First-principles data

Task: estimate the r2SCAN+D3(BJ)-ATM result for tetragonal Be4Na4As3P (I4mm).
Answer: mean clamped-ion dielectric constant 7.123 and long-wavelength index of refraction (isotropic average) 2.669